DFT results

At the PBEsol+DMFT level, cubic niobium(II) oxide (NbO) (Pm-3m) (+0.75% uniaxial strain along [111]) shows an electronic heat capacity coefficient of 2.588 mJ/(mol K²). In experiments on unstrained NbO (ordered defect NaCl, Pm-3m), the Sommerfeld coefficient is 2.48 mJ/(mol K²).
According to PBEsol+DMFT, the (100) surface of Sr2NiO3Cl (P4/nmm) (7.6 Å film) has an electronic heat capacity coefficient of 45.325 mJ/(mol K²).
At the PBEsol+DMFT level, tetragonal Rh4Zn3As (I4/mmm) shows an electronic heat capacity coefficient of 4.568 mJ/(mol K²).
According to PBEsol+DMFT, orthorhombic Ni2Te (Cmcm) (on the lattice of Ni2Se) has an electronic heat capacity coefficient of 9.534 mJ/(mol K²).
At the PBEsol+DMFT level, the (001) face of orthorhombic MgRh2Si (Cmcm) (7.0 Å film) shows an electronic heat capacity coefficient of 5.988 mJ/(mol K²).
According to PBEsol+DMFT, trigonal Cr2MoSe4Te2 (P3m1) (remark: not the ground state) has an electronic heat capacity coefficient of 8.505 mJ/(mol K²).
At the PBEsol+DMFT level, orthorhombic Cr4CoRh (Pmma) (2 + 2 superlattice) shows an electronic heat capacity coefficient of 17.934 mJ/(mol K²).
According to PBEsol+DMFT, orthorhombic CoPdAs (Pnma) has an electronic heat capacity coefficient of 2.106 mJ/(mol K²).
According to PBEsol+DMFT, trigonal Mo2SnS2Se4 (P3m1) has an electronic heat capacity coefficient of 1.206 mJ/(mol K²).
At the PBEsol+DMFT level, hexagonal HfPd2Al (P63/mmc) shows an electronic heat capacity coefficient of 6.212 mJ/(mol K²).
According to PBEsol+DMFT, the (10-10) face of rhombohedral SrNiCu2 (R-3m) (3.6 Å film) has an electronic heat capacity coefficient of 18.104 mJ/(mol K²).
According to PBEsol+DMFT, monoclinic Co3Au3In2 (Pm) has an electronic heat capacity coefficient of 118.56 mJ/(mol K²).
According to PBEsol+DMFT, the (001) face of orthorhombic CoPt2 (Cmcm) (7.6 Å film) has an electronic heat capacity coefficient of 63.84 mJ/(mol K²).
According to PBEsol+DMFT, tetragonal Zr4Fe2IrRh (P4/mmm) has an electronic heat capacity coefficient of 41.176 mJ/(mol K²).
At the PBEsol+DMFT level, the (11-20) surface of Ni3CuAl3 (R3m) (4.0 Å film) shows an electronic heat capacity coefficient of 47.404 mJ/(mol K²).
According to PBEsol+DMFT, Rh5Ni (P4/mmm) has an electronic heat capacity coefficient of 26.772 mJ/(mol K²).